First-principles data

r2SCAN+U predicts that clinopyroxene CaCoSi2O6 has a Néel temperature of 16 K, a magnetic ordering temperature in the mean-field approximation of 28 K, an asymptotic Curie temperature of 13 K, a spin-wave bandwidth of 8.2 meV and a maximum spin-wave velocity of 0.92 km/s. r2SCAN predicts that 3R-LiTiS2 in R-3m, #166 has a Néel temperature of 211 K, a magnetic ordering temperature in the mean-field approximation of 540 K, an asymptotic Curie temperature of 511 K and a spin-wave bandwidth of 536 meV. r2SCAN+U gives kieserite-type NiSeO4·H2O a Néel temperature of 15 K, a magnetic ordering temperature in the mean-field approximation of 21 K, an asymptotic Curie temperature of -12 K, a spin-wave bandwidth of 6.5 meV, a maximum spin-wave velocity of 2.2 km/s and a min. magnon speed of 1.5 km/s. Experimentally, MoF3 (R-3c) has a Néel temperature of 185 K (NMR). r2SCAN+U gives molybdenum fluoride (MoF3) in R-3c, #167 a Néel temperature of 42 K, a magnetic ordering temperature in the mean-field approximation of 57 K, an asymptotic Curie temperature of -52 K, a spin-wave bandwidth of 10 meV and a maximum spin-wave velocity of 3.6 km/s.